In1 Sc1 Te3 in No. 160 (temperature: 600, bands: hse06, carriers: electrons, doping: 19) was studied in derived from AMSET without the carriers' screening of phonons (r2SCAN's bands fitted to HSE06's, with spin-orbit coupling), and from the phonons' Boltzmann equation (r2SCAN+rVV10), where its peak figure of merit with electrons at 600 K for the lattice scaled from 300 K equals 0.425.
ordered Mg0.5Zn0.5Te in No. 115 was studied in derived from AMSET without the carriers' screening of phonons (r2SCAN's bands fitted to HSE06's, with spin-orbit coupling), and from the phonons' Boltzmann equation (r2SCAN), where its peak figure of merit with electrons at 600 K for the lattice scaled from 300 K equals 0.053.
Within derived from AMSET without the carriers' screening of phonons (r2SCAN's bands fitted to HSE06's, with spin-orbit coupling), and from the phonons' Boltzmann equation (r2SCAN), defect chalcopyrite HgGa2S4 in No. 82 is found to have a peak figure of merit with electrons at 600 K for the lattice scaled from 300 K of 0.144.
Ag2 Ca1 S4 Sn1 in No. 111 was studied in derived from AMSET without the carriers' screening of phonons (r2SCAN's bands fitted to HSE06's, with spin-orbit coupling), and from the phonons' Boltzmann equation (r2SCAN), where its peak figure of merit with electrons at 600 K for the lattice scaled from 300 K equals 0.45.